Simulation summary

tetragonal Li₂MgF₄ (P4₁22), temperature: 300 | Boltzmann equation in the hybrid HSE06 | HSE06-BTE ⟨κ_l⟩ at 300 K: 3.84 W/mK | κ_L along the lowest-κ direction at 300 K (HSE06, BTE): 3.76 W/mK | lattice thermal conductivity anisotropy ratio κ_max/κ_min at 300 K (BTE, HSE06): 1.06 | average phonon linewidth-to-frequency ratio at 300 K from the Boltzmann transport equation with HSE06: 3.71 % | ratio of coherences' conductivity κ_C to total lattice thermal conductivity at 300 K (Boltzmann equation, HSE06): 23.46 %
MgCd2Te3 (Imm2), temperature: 300 | Boltzmann equation in the hybrid HSE06 | HSE06-BTE ⟨κ_l⟩ at 300 K: 5.52 W/mK | κ_L along the lowest-κ direction at 300 K (HSE06, BTE): 5.15 W/mK | lattice thermal conductivity anisotropy ratio κ_max/κ_min at 300 K (BTE, HSE06): 1.14 | average phonon linewidth-to-frequency ratio at 300 K from the Boltzmann transport equation with HSE06: 1.41 % | ratio of coherences' conductivity κ_C to total lattice thermal conductivity at 300 K (Boltzmann equation, HSE06): 1.16 %
cubic GeSi₇ (P-43m), temperature: 300 | Boltzmann equation in the hybrid HSE06 | HSE06-BTE ⟨κ_l⟩ at 300 K: 70.88 W/mK | κ_L along the lowest-κ direction at 300 K (HSE06, BTE): 70.88 W/mK | lattice thermal conductivity anisotropy ratio κ_max/κ_min at 300 K (BTE, HSE06): 1.00 | average phonon linewidth-to-frequency ratio at 300 K from the Boltzmann transport equation with HSE06: 0.30 % | ratio of coherences' conductivity κ_C to total lattice thermal conductivity at 300 K (Boltzmann equation, HSE06): 0.34 %
monoclinic Lu₂ZrO₅ (C2/m), temperature: 300 | Boltzmann equation in the hybrid HSE06 | HSE06-BTE ⟨κ_l⟩ at 300 K: 3.63 W/mK | HSE06 lattice thermal conductivity along the least conductive direction at 300 K: 3.04 W/mK | lattice thermal conductivity anisotropy ratio κ_max/κ_min at 300 K (BTE, HSE06): 1.36 | average phonon linewidth-to-frequency ratio at 300 K from the Boltzmann transport equation with HSE06: 2.80 % | ratio of coherences' conductivity κ_C to total lattice thermal conductivity at 300 K (Boltzmann equation, HSE06): 14.00 %